Simulation summary

- N6 Pa1 Zr5 (space group C2/m): r2SCAN with the coupling to phonons electronic specific heat coefficient γ calculated with r2SCAN 19.34 mJ/(mol K²)
- wurtz-stannite Cu₂HgSiS₄, point defect Sn_S (site 1 of 3), 1 in every 16 substituted: r2SCAN lattice constant a 7.585 angstrom, unit-cell parameter b 6.580 angstrom, c lattice constant 6.335 angstrom, mean dopant-site bond length (CN = 4) 2.612 angstrom, atomic volume change ΔΩ/Ω_0 2.843 %
- Ba2 In1 Te5 Y1 (space group Cmc2₁), 300 K: r2SCAN+rVV10 κ_lat 1.3 W/m·K, phonon thermal conductivity of the isotopically pure crystal 1.3 W/m·K, κ_L at 100 nm grain size 0.97 W/m·K, thermal diffusivity of the lattice 1.1 mm²/s, isochoric heat capacity Cv 1.12 MJ/(m³ K), heat-capacity-weighted phonon–phonon linewidth in per cent of frequency 1.7
- F4 O1 Rb2 Se1 (space group Cmcm): r2SCAN m_h* along a 8.5 m0, c-axis hole effective mass 16 m0
- (10-1)-oriented Ba3 P4 Sn2 surface (space group P2₁/c), terminated by Sn over P, from the bulk band edges: r2SCAN+rVV10 surface ionization potential 3.87 eV
- B2 Ca1 O6 Sn1 (space group R-3), point defect La_Ca, optimal growth conditions for forming the defect: r2SCAN with HSE06 band edges E_form (E_F at midgap) -0.22 eV
- Ag2 F8 Sn1 Sr1 (space group P2/m): r2SCAN (remark: without LO-TO splitting) highest Γ-point phonon frequency 550 cm^-1
- ordered In₀.₅Ga₀.₅Se₀.₅Te₀.₅ (space group P3m1), 2D slab, 3 layers thick: PET-MAD-S 1.6+D3(BJ) (machine-learned potential) cleavage energy E_cl 0.32 J m⁻²
- As4 Mn3 O16 Zn3 (space group P2₁/c): r2SCAN+U net magnetic moment μ 0.00 Bohr magnetons per atom
- Cr3 N1 Ta3 (space group Fd-3m): r2SCAN (remark: without LO-TO splitting) highest Γ-point phonon frequency 597 cm^-1
- Co2 Ru1 V1 (space group P4/mmm): r2SCAN lowest zone-centre optic mode frequency (negative when imaginary) 179.3 cm^-1
- Mn1 P1 Se4 (space group C2/m), 600 K: r2SCAN+rVV10 phonon frequency below which 50% of the heat is carried for a grain size of 100 nm 64 cm^-1, phonon frequency below which 90% of the heat is carried for a grain size of 100 nm 136 cm^-1
- Cu2NiSnO4 (space group P2/m), (11-1) surface: r2SCAN surface energy 0.85 J m⁻²
- ZnPd2AuO6 (space group Cmmm): HSE06 calculated energy band gap 0.00 eV
- Mn1 Pd5 (space group Cmmm): r2SCAN (remark: without LO-TO splitting) highest Γ-point phonon frequency 214 cm^-1
- B4 In1 N3 P2 (space group R3m): r2SCAN atomic volume 10.1 A^3/atom
- Mg2 N3 Nb1 (space group C2/c), point defect O_N, crystallographic site 4e, x/a = 0, y/b = 0.1, z/c = 0.25: r2SCAN with HSE06 band edges (remark: further charges may be stable) (0/1+) donor level above the valence band 2.29 eV, donor ionization energy (0/1+) 0.02 eV
- Ac1 As1 H1 Li1 (space group P4/nmm): HSE06 calculated energy band gap 0.97 eV
- Pr₂(HPO₃)₃·H₂O (space group P2₁/c), point defect La_Pr, 4e (0.32, 0.08, 0.27), μ_i from equilibrium with the host's decomposition phases: r2SCAN with HSE06 band edges (remark: further charges may be stable) E_form (E_F at midgap) 0.02 eV
- B4 O7 V1 (space group Cmcm): r2SCAN+U Curie-Weiss temperature θ_CW -27 K
- Mg3Ag3Au2 (space group Pmmm): r2SCAN interband contribution to ε_2 at 3 eV 4.2, interband contribution to ε_2 at 5 eV 3.6
- Cd4 S4 Se3 Zn3 (space group R3m), point defect v_Cd[0] (site 1 of 4), simulation box of 42 atoms: HISS (remark: doubtful: the moment doesn't fit the electron count, so bands are partly filled on this k-mesh) calculated widest band gap in the vicinity of the Fermi level 1.482 eV, calculated gap between the highest occupied and lowest unoccupied levels 0.000 eV, net μ_spin per cell 1 Bohr magnetons, largest local magnetic moment (spin contribution) 0.579 Bohr magnetons
- CuHg2TeO6 (space group C2/m): r2SCAN electron density-of-states effective mass 0.24 m0, conduction-band effective DOS at room temperature 2.9e+18 cm⁻³, energy offset of the next same-spin conduction band 0.99 eV, effective mass of holes 2.2 m0, m*_DOS,h 3.9 m0, N_V (300 K) 2e+20 cm⁻³
- calcium orthostannate (Ca₂SnO₄) (space group Pbam), (100) biaxial strain, ε_∥ = +3%, ε_⊥ = 0: PET-MAD-S 1.6 (machine-learned potential) E_strain 20.34 meV atom⁻¹, half-trace of the in-plane stress tensor (compression negative) 7.849 GPa
- Ag1 La6 Mg5 (space group Cmmm): r2SCAN wavelength of the reflectance dip 530 nm, reflectivity at the dip 54 %
- Ac1 Fr1 O2 (space group P6₃/mmc): HSE06 calculated energy band gap 3.70 eV
- film of layered LiNbO₂(0001) on orthorhombic Ca₂SnO₄(010): r2SCAN+rVV10 work of separation 1.89 J m⁻², shortest interatomic distance across the interface 1.78 angstrom, dipole potential step across the interface -0.98 eV
- CrRh2Se4 (space group C2/m): r2SCAN net magnetic moment μ 0.00 Bohr magnetons per atom
- Ir9 Mn1 V2 (space group P4/mmm): PBEsol+DMFT (remark: not the ground state) largest long-lived d-shell local moment in the paramagnetic state 3.041 Bohr magnetons, highest instantaneous on-site magnetic moment of the d electrons 3.346 Bohr magnetons
- Si1 Ta5 (space group Cmmm): r2SCAN C44 118 GPa, C55 116 GPa, C66 19.3 GPa
- InGaZnO4 (space group P2/m), N on O's site next to a vacancy of O, an ordered alloy: r2SCAN (remark: the host may rearrange around N_O–v_O(+4); N_O–v_O(+4) may not be converged; the host may rearrange around N_O(+2)) E_bind for (N_O–v_O)[4+] formed from N_O[2+] + v_O[2+] (positive if bound) -0.27 eV
- Mn1 Ni1 Si2 (space group P2₁): r2SCAN C11 332 GPa, C12 118 GPa, C13 109 GPa, C22 348 GPa, C23 109 GPa, C33 316 GPa